NbVFe$_{4}$ (F-43m) | r²SCAN | interband ε2 (0.5 eV): 87 | interband ε2 (0.75 eV): 61 | interband ε2 (1 eV): 39 | interband ε2 (1.25 eV): 41 | interband ε2 (1.5 eV): 41 | interband ε2 (2 eV): 27
La$_{3}$Cu$_{2}$Au (P-3m1) | r²SCAN | interband ε2 (3 eV): 7.5 | interband ε2 (5 eV): 6.8
Zr$_{2}$RhCu (P2$_{1}$/m) | r²SCAN | interband ε2 (3 eV): 16 | interband ε2 (5 eV): 9.9
La$_{4}$Ni$_{3}$Ru (Pmm2) | r²SCAN | interband ε2 (3 eV): 15 | interband ε2 (5 eV): 6.3
Y3Rh2Sn7 (Cmmm) | r²SCAN | interband ε2 (0.5 eV): 56 | interband ε2 (0.75 eV): 31 | interband ε2 (1 eV): 26 | interband ε2 (1.25 eV): 27 | interband ε2 (1.5 eV): 27 | interband ε2 (2 eV): 23
Mg$_{2}$Cu$_{4}$Zn$_{3}$ (C2/m) | r²SCAN | interband ε2 (3 eV): 13 | interband ε2 (5 eV): 4.2
RuRh$_{5}$ (Cmmm) | r²SCAN | interband ε2 (0.5 eV): 241 | interband ε2 (0.75 eV): 108 | interband ε2 (1 eV): 71 | interband ε2 (1.25 eV): 60 | interband ε2 (1.5 eV): 52 | interband ε2 (2 eV): 35
WAl$_{5}$ (R-3c) | r²SCAN | interband ε2 (0.5 eV): 11 | interband ε2 (0.75 eV): 8.1 | interband ε2 (1 eV): 20 | interband ε2 (1.25 eV): 32 | interband ε2 (1.5 eV): 29 | interband ε2 (2 eV): 29
BaSr$_{5}$In$_{6}$ (Cmmm) | r²SCAN | interband ε2 (0.5 eV): 52 | interband ε2 (0.75 eV): 22 | interband ε2 (1 eV): 16 | interband ε2 (1.25 eV): 20 | interband ε2 (1.5 eV): 17 | interband ε2 (2 eV): 11
CuGe$_{2}$Se$_{4}$ (P-42m) | r2SCAN+rVV10 | interband ε2 (3 eV): 4.9 | interband ε2 (5 eV): 9.9
ScTi$_{2}$N (Cmmm) | r²SCAN | interband ε2 (0.5 eV): 24 | interband ε2 (0.75 eV): 25 | interband ε2 (1 eV): 29 | interband ε2 (1.25 eV): 23 | interband ε2 (1.5 eV): 21 | interband ε2 (2 eV): 18
YNi$_{2}$Si (Pnma) | r²SCAN | interband ε2 (3 eV): 10 | interband ε2 (5 eV): 7.9
YGa$_{5}$ (Cmmm) | r²SCAN | interband ε2 (0.5 eV): 140 | interband ε2 (0.75 eV): 101 | interband ε2 (1 eV): 66 | interband ε2 (1.25 eV): 52 | interband ε2 (1.5 eV): 45 | interband ε2 (2 eV): 37
Hf$_{4}$InAlC$_{2}$ (P-6m2) | r²SCAN | interband ε2 (3 eV): 14 | interband ε2 (5 eV): 9.2
Sr$_{3}$Ag$_{2}$Sb$_{4}$ (C2/m) | r2SCAN+rVV10 | interband ε2 (3 eV): 16 | interband ε2 (5 eV): 6.7
Pd$_{3}$CuGa$_{4}$ (R3) | r²SCAN | interband ε2 (0.5 eV): 20 | interband ε2 (0.75 eV): 24 | interband ε2 (1 eV): 26 | interband ε2 (1.25 eV): 25 | interband ε2 (1.5 eV): 27 | interband ε2 (2 eV): 32
Mg$_{2}$InN (Cmcm) | r²SCAN | interband ε2 (3 eV): 24 | interband ε2 (5 eV): 2.8
Sc2Al3 (Fdd2) | r²SCAN | interband ε2 (0.5 eV): 70 | interband ε2 (0.75 eV): 45 | interband ε2 (1 eV): 40 | interband ε2 (1.25 eV): 32 | interband ε2 (1.5 eV): 27 | interband ε2 (2 eV): 15
KPt$_{5}$ (P6/mmm) | r²SCAN | interband ε2 (3 eV): 12 | interband ε2 (5 eV): 4.3
Hf$_{2}$AlSn$_{3}$ (Amm2) | r²SCAN | interband ε2 (0.5 eV): 41 | interband ε2 (0.75 eV): 36 | interband ε2 (1 eV): 28 | interband ε2 (1.25 eV): 28 | interband ε2 (1.5 eV): 26 | interband ε2 (2 eV): 25
D03 NdMg$_{3}$ | r²SCAN | interband ε2 (3 eV): 12 | interband ε2 (5 eV): 4.7
Mo$_{2}$Ni$_{5}$Pt$_{2}$ (C2/m) | r²SCAN | interband ε2 (3 eV): 22 | interband ε2 (5 eV): 7.3
K(NH$_{3}$)$_{2}$S (C2/c) | r2SCAN+rVV10 | interband ε2 (3 eV): 0.72 | interband ε2 (5 eV): 0.90
Pt$_{5}$Ga$_{3}$ (Pbam) | r²SCAN | interband ε2 (3 eV): 13 | interband ε2 (5 eV): 8.1
Sc$_{2}$ZnAl$_{2}$ (P4/mbm) | r²SCAN | interband ε2 (0.5 eV): 61 | interband ε2 (0.75 eV): 33 | interband ε2 (1 eV): 31 | interband ε2 (1.25 eV): 29 | interband ε2 (1.5 eV): 27 | interband ε2 (2 eV): 22
SrMgCu$_{2}$Ge$_{2}$ (P-3m1) | r²SCAN | interband ε2 (3 eV): 15 | interband ε2 (5 eV): 8.3
Sc$_{2}$RuPt$_{3}$Si$_{4}$ (P-4m2) | r²SCAN | interband ε2 (3 eV): 14 | interband ε2 (5 eV): 7.9
Ca$_{2}$PdPt$_{4}$Ge$_{3}$ (P-4m2) | r²SCAN | interband ε2 (0.5 eV): 89 | interband ε2 (0.75 eV): 41 | interband ε2 (1 eV): 32 | interband ε2 (1.25 eV): 28 | interband ε2 (1.5 eV): 22 | interband ε2 (2 eV): 16
CaScIn2 (P4/mmm) | r²SCAN | interband ε2 (0.5 eV): 12 | interband ε2 (0.75 eV): 27 | interband ε2 (1 eV): 22 | interband ε2 (1.25 eV): 23 | interband ε2 (1.5 eV): 21 | interband ε2 (2 eV): 25
ScTiN2 (P4/mmm) | r²SCAN | interband ε2 (3 eV): 4.1 | interband ε2 (5 eV): 8.6
Sc$_{3}$RhGa$_{5}$ (Amm2) | r²SCAN | interband ε2 (3 eV): 16 | interband ε2 (5 eV): 9.3
Ni$_{5}$Zn$_{3}$ (Cmmm) | r²SCAN | interband ε2 (3 eV): 8.9 | interband ε2 (5 eV): 8.3